| Compound | Symmetry | Case | Method | off-diagonal share of the lattice thermal conductivity at 300 K in an MLIP-based BTE calculation [%] | Fraction of the scattering of heat-carrying phonons arising from four-phonon (4ph) processes at 300 K in a Boltzmann transport calculation with a machine learning interatomic potential (MLIP) [%] | Phonon MFP at 50% of cumulative κ_L at 300 K from the Boltzmann transport equation with an MLIP [nm] | MLIP lattice thermal conductivity in the a direction at 300 K from the phonon BTE [W/(m K)] | BTE-calculated LTC along the b axis at 300 K using a machine-learning force field (MLFF) [W/(m K)] | c-axis lattice thermal conductivity at 300 K from the Boltzmann transport equation with a machine-learned potential [W/(m K)] |
|---|---|---|---|---|---|---|---|---|---|
| Zn2SiTe4 | I-4 | temperature: 300 | Boltzmann equation in PET-MAD, on a structure that the potential relaxed and DFT didn't | 0.78 | 7.2 | 83.6 | 6.32 | 6.32 | 4.67 |
| CdO | F-43m | temperature: 300 | Boltzmann equation in PET-MAD, on a structure that the potential relaxed and DFT didn't | 1.86 | 18.9 | 29.4 | 14.45 | 14.45 | 14.45 |
| MoF3 | Cmcm | temperature: 300 | Boltzmann equation in PET-OMat, on a structure that the potential relaxed and DFT didn't | 11.05 | 12.6 | 27.1 | 3.26 | 2.73 | 4.60 |